Simulation summary

rhombohedral Na2ScO6I in R-3, no. 148 by MACE-MPA-0 (machine-learned potential) => volume of the conventional unit cell (hexagonal axes) 365.6 Å³, number of formula units Z 3